HSE gives a (010)-oriented surface of CaCuBi (Pnma, orthorhombic) (6.9 Å film) (remark: doubtful: it includes the strain energy of another functional's geometry) a surface energy per unit area of 0.7 J/m2.
r²SCAN gives a (321)-oriented surface of V6FeAl (Pm-3, cubic) a surface energy per unit area of 2.7 J/m2.
r²SCAN predicts that a (121)-oriented surface of Nb2NiSi2 (Immm, orthorhombic) (no spin) has a surface energy per unit area of 2.2 J/m2.
r2SCAN+rVV10 predicts that a (111)-oriented surface of Rb2TlP7 (Cc, monoclinic) (remark: perhaps lowered by a distortion) has a surface energy per unit area of 0.3 J/m2.
GGA-PBEsol gives a (211)-oriented surface of Na2FeN2 (Ibam, orthorhombic) a surface energy per unit area of 0.5 J/m2.
r²SCAN predicts that a (10-10)-oriented surface of Ti2V2AlC3 MAX phase has a surface energy per unit area of 2.2 J/m2.
r²SCAN predicts that a (100)-oriented surface of Na2Mg2NiH6 (Pnma, orthorhombic) (top layer 2 H, then Na) has a surface energy per unit area of 0.4 J/m2.
r²SCAN predicts that a (01-12)-oriented surface of rhombohedral nickel subsulfide (top layer a half layer of S, then Ni) has a surface energy per unit area of 1.1 J/m2.